Computed values

DFT (r2SCAN) gives LaPdAuSn (#187) a cell volume of 185.1 Å³ and a number of formula units Z of 2. DFT-PBE predicts that PtNiGeSi (#11) has a cell volume (8 atoms) of 116.4 Å³.